First-principles data

Ni3RhZn in P21/m by r²SCAN -> mean Bader charge (Ni) 0.01 e, mean Bader charge (Rh) -0.40 e, mean Bader charge (Zn) 0.36 e
VMo$_5$Cr$_4$ intermetallic in P4/mmm by r²SCAN -> absorption of a small sphere in water (400 to 700 nm) 8.2 μm²/μm³, absorption of a small sphere in water (700 to 1350 nm) 3.4 μm²/μm³
Cu$_2$HgSe$_3$SnTe in Cm by r2SCAN+rVV10 -> rms displacement along one axis at 298 K (Cu) 0.146 Å, rms displacement along one axis at 298 K (Hg) 0.162 Å, rms displacement along one axis at 298 K (Sn) 0.112 Å, rms displacement along one axis at 298 K (Te) 0.117 Å, rms displacement along one axis at 298 K (Se) 0.118 Å
sodium barium chromium fluoride Na$_2$Ba$_3$Cr$_4$F$_{20}$ in P2$_1$/c by r2SCAN+U -> magnetisation 0.34 T
GeS$_4$Sn$_2$ in P2$_1$/c by r2SCAN+rVV10 shifted to the HSE06 gap -> computed onset above band gap 0.37 eV, onset of direct absorption at 10 per μm 3.03 eV, direct absorption at 589 nm 0.00 per μm, efficiency of an ideal solar cell 0.5 μm thick by direct absorption 9.9 %
CH$_8$N$_4$O$_4$Se in P$\bar{1}$ by HSE06+D3(BJ) (remark: doubtful: it includes the strain energy of another functional's geometry) -> formation energy -0.49 eV per atom
thallium lutetium sulfide TlLuS$_2$ in R$\bar{3}$m, hole transport by HSE06 + spin-orbit coupling -> Seebeck coefficient at 300 K (doping 1e+18 per cm³) 376 μV/K, Seebeck coefficient at 300 K (doping 1e+19 per cm³) 190 μV/K, Seebeck coefficient at 300 K (doping 1e+20 per cm³) 56 μV/K
La$_3$Pt$_8$Ag intermetallic in R3m by r²SCAN -> interband ε2 (3 eV) 15, interband ε2 (5 eV) 9.0
Al$_2$GeO$_9$Ti$_2$ in C2/m, sulfur dopant on an oxygen site (site 3 of 7), 1 in 18 by r2SCAN+D3(BJ) -> substitution energy 3.03 eV
Ba$_2$LaRh intermetallic in R3m by r²SCAN -> plasma frequency 1.80 eV, rms Fermi velocity 3.30 ×10⁵ m/s, lowest plasma frequency 1.75 eV, highest plasma frequency 1.83 eV
Hf$_2$Ir$_2$Rh$_5$Sb$_7$Ta$_4$ in C2 by r²SCAN -> density 11.31 g/cm³, energy above competing phases 28 meV/atom, cohesive energy 5.87 eV/atom
calcium tin sulfide Ca$_5$SnS$_6$ in C2/m by r²SCAN -> elastic constant (C11) 110 GPa, elastic constant (C12) 32.2 GPa, elastic constant (C13) 40.4 GPa, elastic constant (C22) 110 GPa, elastic constant (C23) 40.3 GPa, elastic constant (C33) 101 GPa
sodium technetium oxide Na$_3$TcO$_5$ in P3$_1$21 by r²SCAN -> computed band gap 1.98 eV
interface of In$_{0.6875}$Ga$_{0.3125}$As$_{0.75}$Sb$_{0.25}$ with InAs on a (001) GaSb substrate by HSE06 + spin-orbit coupling -> electron barrier from the first layer into the second -0.082 eV, hole barrier from the first layer into the second 0.246 eV, computed first layer's gap 0.098 eV, computed second layer's gap 0.263 eV
Cs$_2$F$_{10}$H$_4$Ir in P2$_1$/c by r²SCAN -> field gradient Vzz (Cs) 2.74 ×10²¹ V/m², field gradient's asymmetry (Cs) 0.05, quadrupole coupling size (Cs) 0.227 MHz, highest NQR line (Cs) 0.049 MHz
Bi4V2O11 in Cm by r²SCAN -> shear modulus 29.6 GPa, Young's modulus 74.6 GPa, Poisson ratio 0.26, density 7.64 g/cm³, hydrostatic bulk modulus 48.7 GPa, universal anisotropy index 1.3